Calculated properties

Formula; Space group; Functional; Mean longitudinal polar phonon [meV]
AlYCO; P63mc, no. 186; r2SCAN; 75
orthorhombic BeSiN2; Pna21, no. 33; r2SCAN; 128
Sn2Pr2O7 pyrochlore; -; r2SCAN; 61
K2Sn2O3; I213; r2SCAN; 48
half-Heusler PtHoSb; -; r2SCAN; 17
barium strontium magnesium antimonide BaSrMgSb2; Cmc21, no. 36; r²SCAN+rVV10 and r²SCAN; 18